Simulation summary

BiSbSe3 (space group P21/m) / r2SCAN meta-GGA / conventional cell volume 307.1 Å³ / number of atoms in the cell 10 / volume per atom 30.71 Å³
Hg4SeS3 (space group P-43m, #215) / PET-OMat-S (machine-learned potential) / unit cell volume 223.3 Å³ / number of atoms in the cell 8
BiSc3Te3 (space group P2_1/m, #11) / r2SCAN meta-GGA / unit-cell volume 418.3 Å³ / number of atoms in the cell 14 / volume per atom 29.88 Å³
Au3CuCl4 (space group I-42m) / r2SCAN meta-GGA / unit cell volume (Z = 2) 389.9 Å³
AgAlS2 (silver thioaluminate) (space group R-3m, #166) / r2SCAN meta-GGA / cell volume V (hexagonal axes) 235.0 Å³ / number of formula units Z 3
NaCr2F7 (space group C2/c, #15) / PBE+U / cell volume V 518.4 Å³ / number of atoms in the cell 40
PtCuAl4 (space group C2/m, #12) / r2SCAN+D3(BJ)-ATM / volume of the unit cell (Z = 4) 391.7 Å³
InGaAs2 (space group P4/mmm) / DFT (PBEsol) / unit-cell volume (4 atoms) 83.31 Å³ / volume per atom 20.83 Å³
BiS (bismuth monosulfide) (space group C2/m, #12) / HSE06+D3(BJ) / unit-cell volume (Z = 4) 208.1 Å³
Cu3Sn (space group Pm-3m, #221) / DFT (PBEsol) / unit cell volume 55.38 Å³ / number of formula units Z 1 / volume per atom 13.84 Å³
Cd4CCl4 (space group I4/mmm, #139) / SevenNet-l3i5 (machine-learned potential) / cell volume (18 atoms) 367.5 Å³
Cs3ScICl5 (space group P2_1/m, #11) / r2SCAN+rVV10 / conventional cell volume 740.6 Å³ / number of formula units Z 2